DFT results

ScTi14Re5OsB18 in Amm2, partner: Cu(111)
functional: r²SCAN
work of adhesion to Cu(111) by r2SCAN: 3.62 J/m²
wetting ratio with Cu(111) by r2SCAN: 1.15